## magnesioferrite (MgFe2O4), (310) surface, terminated by a half-occupied layer of FeO2 over O
r²SCAN+U results
outward relaxation of surface O atoms relative to the slab center: 0.00 Å
outward relaxation of surface Fe atoms relative to the slab center: -0.28 Å

## Ta4C3N [Pm-3m], (110) surface, terminated by a half-occupied layer of Ta2C2 over Ta2CN
r2SCAN results
outward relaxation of surface Ta atoms relative to the slab center: -0.30 Å
outward relaxation of surface C atoms relative to the slab center: -0.02 Å

## BiNiO(AsO4) [P-1], (001) surface, terminated by a half-occupied layer of BiO over a half-occupied layer of BiO and O
r²SCAN+U results
outward relaxation of surface Bi atoms relative to the slab center: -0.61 Å
outward relaxation of surface O atoms relative to the slab center: -0.27 Å

## TeO2 [P-1], (-111) surface, terminated by O over O and TeO2
r²SCAN+rVV10 results
outward relaxation of surface O atoms relative to the slab center: -0.18 Å

## Nb5Te4 (niobium telluride) [I4/m], (310) surface, terminated by Te over Nb, Te and Nb
r2SCAN results
outward relaxation of surface Te atoms relative to the slab center: 0.40 Å

## YPS [Pnma], (101) surface, terminated by Y over Y and S
r2SCAN results
outward relaxation of surface Y atoms relative to the slab center: -0.34 Å

## Na-Ag compound NaAg2 [Fd-3m], (111) surface, terminated by a half-occupied layer of Ag over Na
r2SCAN results
outward relaxation of surface Ag atoms relative to the slab center: -0.05 Å

## Y3IrO6 (yttrium iridium oxide) [R-3], (14-50) surface, terminated by YO2 over YIrO2
r2SCAN results
outward relaxation of surface Y atoms relative to the slab center: -0.13 Å

## TiGeO4 [Cmmm], (010) surface, terminated by O over TiGeO2
r2SCAN results
outward relaxation of surface O atoms relative to the slab center: 0.08 Å

## NiSc7Br12 (nickel scandium bromide) [R-3], (11-20) surface, terminated by Br over Br, Br and Sc
r²SCAN+rVV10 results
outward relaxation of surface Br atoms relative to the slab center: -0.07 Å

## MgZn3Te4 (magnesium zinc telluride) [I-42m], (001) surface, terminated by a half-occupied layer of Zn over 2 Te
r²SCAN+rVV10 results
outward relaxation of surface Zn atoms relative to the slab center: -1.37 Å

## SnS (tin sulfide) [Cmcm], (021) surface, terminated by Sn over S
r²SCAN+rVV10 results
outward relaxation of surface Sn atoms relative to the slab center: -0.16 Å

## La6Si7Br3 [Pmmn], (011) surface, terminated by Br over Si
r2SCAN results
outward relaxation of surface Br atoms relative to the slab center: -0.28 Å

## As2Se3 [P-3m1], (10-11) surface, terminated by As over 3 Se
r²SCAN+rVV10 results
outward relaxation of surface As atoms relative to the slab center: -0.18 Å

## CaY2Te2Se2 [P2/m], (10-1) surface, ending in half a plane of YSe2 over Te
r²SCAN+rVV10 results
outward relaxation of surface Se atoms relative to the slab center: -0.01 Å
outward relaxation of surface Y atoms relative to the slab center: -0.12 Å

## Mg2GaSbN4 [Pmn2_1], (010) surface, terminated by Mg2N2 over GaSbN2
r2SCAN results
outward relaxation of surface N atoms relative to the slab center: -0.01 Å
outward relaxation of surface Mg atoms relative to the slab center: -0.20 Å